DFT results

r²SCAN run on Pd3Cu5 (Cmmm) finished: d_max from Pd to its first coordination shell = 2.765 Å